Simulation summary

According to DFT-PBEsol, ZnSiN₂ (zinc silicon nitride) (P3m1, no. 156) (+2% biaxial strain in the (10-10) plane) has a lattice parameter c of 5.310 Å, a density of 4.711 g/cc, a ⟨d_NN⟩ of 1.785 Å, a min. N–1NN distance of 1.663 Å, a longest N–neighbour distance in the first coordination sphere of 2.141 Å and a strain component in the direction normal to (101̄0) of -1.261 %.